According to r2SCAN, Na4ZnP6O18·6H2O in P-1, #2 has an elastic constant (C44) of 21.8 GPa, an elastic constant (C55) of 15.2 GPa, an elastic constant (C66) of 14.6 GPa, an elastic constant (C14) of -3.2 GPa, an elastic constant (C15) of 3.0 GPa and an elastic constant (C16) of 2.6 GPa.

At the r2SCAN+rVV10 level, C4H16Ga2MnN4S4 in C2/c, #15 shows an elastic constant (C44) of 11.7 GPa, an elastic constant (C55) of 11.7 GPa, an elastic constant (C66) of 10.5 GPa, an elastic constant (C15) of -1.8 GPa, an elastic constant (C25) of 0.7 GPa and an elastic constant (C35) of -6.0 GPa.

According to r2SCAN, Bi2CuVO7 in P-1, #2 has an elastic constant (C11) of 179 GPa, an elastic constant (C12) of 79.4 GPa, an elastic constant (C13) of 56.5 GPa, an elastic constant (C22) of 152 GPa, an elastic constant (C23) of 54.6 GPa and an elastic constant (C33) of 78.5 GPa.

According to r2SCAN, V5S8 in P-1 has an elastic constant (C11) of 130 GPa, an elastic constant (C12) of 33.1 GPa, an elastic constant (C13) of 34.1 GPa, an elastic constant (C22) of 127 GPa, an elastic constant (C23) of 28.4 GPa and an elastic constant (C33) of 134 GPa.

At the r2SCAN level, Ta2Co3Ni2 in C2/m, #12 shows an elastic constant (C46) of 0.6 GPa.

At the r2SCAN+U level, Fe2Pt2O7 in Fd-3m, #227 shows an elastic constant (C11) of 418 GPa, an elastic constant (C12) of 133 GPa and an elastic constant (C44) of 91.8 GPa.

At the r2SCAN level, BaCu(CO3)F2 in Pbcm, #57 shows an elastic constant (C44) of 35.1 GPa, an elastic constant (C55) of 29.0 GPa and an elastic constant (C66) of 48.3 GPa.

According to r2SCAN, Cu2ZnSiTe2Se2 in C2, #5 has an elastic constant (C46) of 1.1 GPa.